Cu3Te2Se in P-6m2, hexagonal by PBEsol → volume of the unit cell 273.7 Å³, number of formula units Z 2, volume per atom 22.81 Å³
Ag (elemental silver) by PBEsol → unit cell volume 66.74 Å³, number of atoms in the cell 4
NiCo2Si in Fm-3m, cubic by r2SCAN → volume of the unit cell 169.6 Å³, number of formula units Z 4
Mg4SnGeSi2N8 in P1 by MACE-MPA-0 (machine-learned potential) → unit cell volume 192.8 Å³, number of atoms in the cell 16, volume per atom 12.05 Å³